{"formula": "monoclinic SbScSeSTe", "sg": "Cm", "xc": "HSE06+D3(BJ)", "unit cell volume (20 atoms) [Å³]": 505.8}
{"formula": "In2GaAlN4", "sg": "Cm", "xc": "DFT (PBEsol)", "unit cell volume [Å³]": 209.6, "number of atoms in the cell": 16}
{"formula": "monoclinic PbZrBr₆", "sg": "C2/m", "xc": "r²SCAN+rVV10", "unit cell volume [Å³]": 533.6, "number of atoms in the cell": 16}
{"formula": "tetragonal CsGaSe₂", "sg": "I4̄2d", "xc": "DFT (PBE)", "unit cell volume [Å³]": 540.2, "number of formula units Z": 4}